Simulation summary

Q: What does r²SCAN give for amorphous Ni<sub>41</sub>Cu<sub>24</sub>Al<sub>23</sub>P<sub>12</sub> (remark: a learned potential made the glass)?
A: The vibrational contribution to the entropy at 300 K is 3.49 k_B per atom and the zero-point vibrational energy (ZPVE) is 39.9 meV per atom.